Calculated properties

r2SCAN gives fluorine at an interstitial site adjacent to carbon substituting for oxygen in m-HfO2 (remark: C_O–F_i(+5) can rearrange into a lower defect; C_O–F_i(+5) may not be converged; C_O–F_i(+4) can rearrange into a lower defect; C_O–F_i can rearrange into a lower defect) a (+5/+4) level relative to the valence band maximum of 0.49 eV.
r²SCAN+rVV10 shifted to the HSE06 gap gives Cs2CuBr7 in I4/mmm a theoretical energy difference ΔE (absorption onset minus band gap) of 0.01 eV, a lowest photon energy with direct absorption coefficient α_dir ≥ 10 μm⁻¹ of 1.22 eV and a maximum theoretical PV efficiency for a 0.5-micrometer-thick absorber (direct absorption only) of 32.9 %.
r2SCAN predicts that monoclinic Ba3ScPtBi4 in Cm (no spin) has a density of 7.75 g/cc, a cohesive energy per atom of 3.77 eV/atom and a DOS(E_F) of 0.347 per eV per atom.
HSE06 + SOC gives electrons in the conduction band of trigonal Sr2Zn2O2TeSe in P3m1 a Seebeck coefficient α for a doping density of 1e+18/cm³ at 900 K of -470 μV/K, a Seebeck coefficient α for a doping density of 1e+19/cm³ at 900 K of -276 μV/K and a Seebeck coefficient α for a doping density of 1e+20/cm³ at 900 K of -106 μV/K.
r2SCAN predicts that orthorhombic BaErCuS3 in Cmcm (at 300 K) has a lattice thermal conductivity κ_L of an individual 100 nm crystallite along the a axis of 3.3 W/m-K, a b-axis lattice thermal conductivity of a single 100 nm grain of 1.3 W/m-K and a grain-interior phonon thermal conductivity parallel to c at 100 nm grain size of 1.9 W/m-K.
r2SCAN gives orthorhombic La2PdAg2 in Amm2 (remark: metallic, and in good metals electrons carry most of the heat) a B/G ratio of 3.90, a compressional wave velocity of 3.27 km s⁻¹, a transverse sound velocity of 1.43 km s⁻¹, a Debye velocity of 1.61 km s⁻¹, a θ_Debye of 164 K and a minimum lattice thermal conductivity κ_min of 0.40 W/m-K.
r2SCAN predicts that Ti4Pd4Au in I4/mmm has an atomic volume of 15.7 Å^3/atom.
r2SCAN gives monoclinic KBiW2O8 in C2/c (at 300 K) a size of cubic forces relative to harmonic forces in per cent for classical thermal motion of 15, a percentage contribution of four-phonon processes to the scattering of heat-carrying phonons of 13 and a tunnelling contribution as a percentage of thermal conductivity of 27.
r2SCAN gives hexagonal Sc6IrSe2 in P-62m an ε_2^inter(3 eV) of 11 and an ε_2^inter(5 eV) of 8.2.
r²SCAN+rVV10 predicts that HfO2(010) (Pbca)/α-W(100) (remark: this method missed its lab check) has an out-of-plane ε_∞ of the film of 4.88.
r²SCAN with HSE06 band edges predicts that nitrogen on the silicon site in orthorhombic LiSi2N3 in Cmc2_1 has a (-2/-3) level relative to the valence band maximum of 4.17 eV and a (-2/-3) level's depth below the conduction band minimum of 2.33 eV.
r2SCAN gives amorphous CoCrNb (atomic ratio Co:Cr:Nb = 80:10:10) (remark: a learned potential made the glass) a density of 8.647 g/cc, a mean coordination number of 12.54, an average distance between bonded atoms of 2.572 Å and a per-atom formation energy of 0.163 eV/atom.
r²SCAN+U gives 12R-Ba4CeMn3O12 (at 300 K) an ω at 50% κ_ph accumulation (100 nm grains) of 91 cm⁻¹ and an ω at 90% κ_ph accumulation (100 nm grains) of 292 cm⁻¹.
r²SCAN+U gives monoclinic Ba3Ho2Cu2PtO10 in C2/m an average Bader charge of Ba of 1.58 e, an average Bader charge of Ho of 2.16 e, an average Bader charge of Cu of 1.05 e, an average Bader charge of Pt of 1.45 e and an average Bader charge of O of -1.26 e.
r2SCAN predicts that tetragonal Sr2Ag4InAl3 in P-4m2 has an optical absorption per unit volume of a small spherical particle in water between 400 and 700 nm of 32 μm²/μm³ and an optical absorption per unit volume of a small spherical particle in water between 700 and 1350 nm of 4.2 μm²/μm³.
r2SCAN gives orthorhombic V11Ir in Immm an ε_2^inter(0.5 eV) of 69, an ε_2^inter(0.75 eV) of 29, an ε_2^inter(1 eV) of 25, an ε_2^inter(1.25 eV) of 25, an ε_2^inter(1.5 eV) of 29 and an ε_2^inter(2 eV) of 26.